Rh21PdPt2 (Immm) by SevenNet-l3i5 (machine-learned potential) -> volume 14.4 Å³ per atom